First-principles data

W7Mn2 (P-3m1, No. 164) / PBEsol+DMFT / electronic heat capacity coefficient γ 63.792 mJ/(mol K²)